DFT-r2SCAN predicts that Ti3Pd4Zn4 (space group C2/m) has a unit cell volume of 336.6 Å³ and a number of atoms in the cell of 22.

PET-MAD-S 1.6+D3(BJ) (machine-learned potential) predicts that BaNb2O6 (space group Pmma) has a unit cell volume of 250.2 Å³, a number of atoms in the cell of 18 and a volume per atom of 13.90 Å³.